Computed values

r2SCAN+U run on monoclinic V2PuBaO8 (C2/m, monoclinic) finished: energy above the hull (EAH) = 26 meV atom⁻¹, volumetric mass density = 4.94 g/cm^3
r2SCAN+U+rVV10 run on MoOCl3 (P21/c) finished: energy above the hull (EAH) = 27 meV atom⁻¹, volumetric mass density = 3.17 g/cm^3; vs expt.: density = 3.151 g/cm³ (monoclinic, single crystal, X-ray density, X-ray diffraction)
r2SCAN+rVV10 run on TlScSnCl6 (P312) finished: energy above the hull (EAH) = 43 meV atom⁻¹, cohesive energy per atom = 3.76 eV/atom, volumetric mass density = 3.52 g/cm^3, formation enthalpy with spin-orbit coupling = -1.742 eV/atom
r2SCAN+U run on Ca4NiO6 (R-3c) finished: energy above the hull (EAH) = 4 meV atom⁻¹, volumetric mass density = 3.96 g/cm^3
r2SCAN+U run on trigonal Ni2SrK3F9 (P-3m1, trigonal) finished: energy above the hull (EAH) = 58 meV atom⁻¹, volumetric mass density = 3.58 g/cm^3
r2SCAN+rVV10 run on NaAgZn2Br6 (C2/c) finished: energy above the hull (EAH) = 21 meV atom⁻¹, cohesive energy per atom = 2.69 eV/atom, volumetric mass density = 4.44 g/cm^3
DFT-r2SCAN run on tetragonal PdRuTi2Sb2 (I-42d, tetragonal) finished: energy above the hull (EAH) = 0.0 meV atom⁻¹, cohesive energy per atom = 4.87 eV/atom, volumetric mass density = 7.84 g/cm^3, formation enthalpy with spin-orbit coupling = -0.725 eV/atom
r2SCAN+rVV10 run on rhombohedral PtRb2H2 (R-3m, rhombohedral) finished: energy above the hull (EAH) = 27 meV atom⁻¹, cohesive energy per atom = 2.82 eV/atom, volumetric mass density = 4.44 g/cm^3, formation enthalpy with spin-orbit coupling = -0.302 eV/atom